LiZn2ReN4 [Pmn21]
functional: r2SCAN shifted to the HSE06 gap
refractive index at 589 nm (along a): 2.60
refractive index at 589 nm (along b): 2.73
refractive index at 589 nm (along c): 2.73

Rb₃VCl₇ [P4/mbm]
functional: r2SCAN+U+rVV10 shifted to the HSE06 gap
refractive index at 589 nm (across c): 1.99
refractive index at 589 nm (along c): 2.04

NaEuAsS₄ [Ama2]
functional: r2SCAN shifted to the HSE06 gap
refractive index at 589 nm (along a): 1.62
refractive index at 589 nm (along b): 1.59
refractive index at 589 nm (along c): 1.78

C₆H₆N₂OS₂ [P2₁]
functional: r2SCAN+rVV10 shifted to the HSE06 gap
refractive index at 589 nm (along b): 1.83
refractive index at 589 nm (at 49° from c): 1.88
refractive index at 589 nm (at 22° from a): 2.42

C₂₂H₈F₁₄N₂O₄ [P1̄]
functional: r2SCAN+rVV10 shifted to the HSE06 gap
refractive index at 589 nm (at 48° from a): 1.48
refractive index at 589 nm (at 27° from c): 1.99
refractive index at 589 nm (at 45° from b): 2.09

C₁₇H₁₁N₃O₃ [P2₁]
functional: r2SCAN+rVV10 shifted to the HSE06 gap
refractive index at 589 nm (at 21° from a): 1.66
refractive index at 589 nm (along b): 2.10
refractive index at 589 nm (at 16° from c): 2.55

TlHgUBr₆ [P3̄1c]
functional: r2SCAN+U shifted to the HSE06 gap
refractive index at 589 nm (across c): 1.72
refractive index at 589 nm (along c): 1.62

BaCaSiO₄ [P2₁/m]
functional: r2SCAN shifted to the HSE06 gap
refractive index at 589 nm (along b): 1.73
refractive index at 589 nm (nearly perpendicular to the bc plane): 1.74
refractive index at 589 nm (at 8° from c): 1.77

RuBi₄Br₂ [C2/m]
functional: r2SCAN+rVV10 shifted to the HSE06 gap
refractive index at 589 nm (at 23° from c): 3.90
refractive index at 589 nm (at 63° from a): 4.18
refractive index at 589 nm (along b): 4.21

KCoIO₆ [P312]
functional: r2SCAN shifted to the HSE06 gap
refractive index at 589 nm (across c): 2.11
refractive index at 589 nm (along c): 1.85

C₁₁H₉CuIN₃O [P1̄]
functional: r2SCAN+rVV10 shifted to the HSE06 gap
refractive index at 589 nm (at 35° from b): 1.75
refractive index at 589 nm (at 19° from a): 1.97
refractive index at 589 nm (at 48° from c): 2.03

Tl₂BaMo₂O₈ [R3̄m]
functional: r2SCAN shifted to the HSE06 gap
refractive index at 589 nm (across c): 2.12
refractive index at 589 nm (along c): 2.11